Within PBE0, V_Hf-F_O in ferroelectric orthorhombic HfO2 (remark: F_O–v_Hf can rearrange into a lower defect; v_Hf(-4) may not be converged; v_Hf can rearrange into a lower defect) is found to have a binding energy (F_O^{•} + V_Hf′′′′ -> (F_O–V_Hf)′′′, energy released on pairing) of 1.73 eV.
Mg_Ga-Ge_Ga in wurtzite GaN (P63mc, hexagonal) was studied in r2SCAN, where its binding energy (Ge_Ga^{•} + Mg_Ga′ -> (Ge_Ga–Mg_Ga)^{×}, energy released on pairing) equals 0.51 eV.
V_Zr-V_O in baddeleyite (ZrO2) was studied in HSE06 (remark: the host may rearrange around v_O–v_Zr(0); the host may rearrange around v_Zr(-2); v_Zr can rearrange into a lower defect), where its binding energy (V_O^{••} + V_Zr′′ -> (V_O–V_Zr)^{×}, energy released on pairing) equals 2.36 eV.
Ge on Al's site next to interstitial H in alpha-Al2O3 (R-3c) was studied in HSE06, where its binding energy (Fermi energy at the valence band edge, energy released on pairing) equals -0.42 eV, its binding energy (Fermi energy at mid-gap, energy released on pairing) equals -0.42 eV and its binding energy (neutral defects, energy released on pairing) equals 2.43 eV.
P_Si-B_C in 4H-SiC (P63mc, hexagonal) was studied in r2SCAN, where its binding energy (B_C^{×} + P_Si^{•} -> (B_C–P_Si)^{•}, energy released on pairing) equals 0.77 eV and its binding energy (B_C′ + P_Si^{•} -> (B_C–P_Si)^{×}, energy released on pairing) equals 1.21 eV.
Within HSE06, Ti_Hf-Mg_Hf in ordered Hf0.5Zr0.5O2 (Pc, monoclinic) (modeled as an ordered alloy) (remark: the host may rearrange around Mg_Hf–Ti_Hf(+2); the host may rearrange around Mg_Hf(+1); a lower state of Mg_Hf(+1) may be missing; the host may rearrange around Ti_Hf(+2)) is found to have a binding energy (Fermi level at the host's own trapped hole's level, energy released on pairing) of 0.22 eV.